DFT results

Formula, Space group, Case, Functional, Remark, Result
CaAgScS3, P21/m, Ca vacancy, r2SCAN with HSE06 band edges, further charges may be stable, transition level above valence band (+2/0) 0.08 eV; transition level below conduction band (+2/0) 1.48 eV; transition level above valence band (0/-2) 0.16 eV; transition level below conduction band (0/-2) 1.40 eV
Zn2GaO2N, "Cmc21, #36", carbon incorporated on the nitrogen sublattice, r2SCAN with HSE06 band edges, -, transition level above valence band (+1/0) 0.82 eV; transition level below conduction band (+1/0) 1.82 eV; transition level above valence band (0/-1) 1.84 eV; transition level below conduction band (0/-1) 0.79 eV